tetragonal PtIr in P4/nmm by DFT-PBEsol => cell volume (4 atoms) 58.24 Å³
1T-lithium vanadium disulfide by AM05 (remark: not the ground state; doubtful: it relaxed to a cell whose proportions differ from the given one's by over 8%) => cell volume (4 atoms) 56.92 Å³